When Rh5Ga3 (Cmmm) is calculated with r²SCAN, the single-crystal elastic constant C11 is 248 GPa, the single-crystal elastic constant C12 is 193 GPa, the single-crystal elastic constant C13 is 212 GPa, the single-crystal elastic constant C22 is 311 GPa, the single-crystal elastic constant C23 is 135 GPa and the single-crystal elastic constant C33 is 334 GPa.

When CaYAuSi3 (Fmmm) is calculated with r²SCAN, the single-crystal elastic constant C44 is 50.4 GPa, the single-crystal elastic constant C55 is 69.7 GPa and the single-crystal elastic constant C66 is 48.5 GPa.

We ran r²SCAN on NdCdGa (P-62m) and found that its single-crystal elastic constant C11 is 119 GPa, its single-crystal elastic constant C12 is 37.3 GPa, its single-crystal elastic constant C13 is 46.5 GPa, its single-crystal elastic constant C33 is 116 GPa and its single-crystal elastic constant C44 is 58.5 GPa.

We ran r²SCAN on ZnCoON (P4/nmm) and found that its single-crystal elastic constant C11 is 227 GPa, its single-crystal elastic constant C12 is 177 GPa, its single-crystal elastic constant C13 is 122 GPa, its single-crystal elastic constant C33 is 166 GPa, its single-crystal elastic constant C44 is 43.1 GPa and its single-crystal elastic constant C66 is 88.8 GPa.